We ran r²SCAN+U on Al2Ti3O5 [P-1, No. 2] and found that its energy above the convex hull of competing phases is 89 meV atom⁻¹ and its electronic density of states at the Fermi level N(EF) is 0.11 per eV per atom.